First-principles data

Within r2SCAN, Hf3Ti3NiSb2 [P-62m, No. 189] is found to have a unit cell volume (9 atoms) of 173.0 Å³.

Ta2Nb2Se5Te3 [P3m1, No. 156] was studied in PBE+D3(BJ), where its unit cell volume equals 273.9 Å³ and its number of formula units Z equals 1.